DFT results

v2-sregTM predicts that Au3AsTe4 (I-42m) has a computed band gap of 0.00 eV.

HSE06+D3 predicts that C4O2Se4 (P21/c) (at 6 GPa) has a computed band gap of 3.07 eV.

M11 predicts that Cd2ZnS2Te (P3m1, trigonal) has a computed band gap of 4.92 eV.

Experimentally, Ga0.75Al0.25As (alloy, F-43m) has a band gap of 1.81 eV (film, 300 K, direct, reflectivity). r²SCANh predicts that Ga3AlAs4 (Amm2) has a computed band gap of 1.69 eV.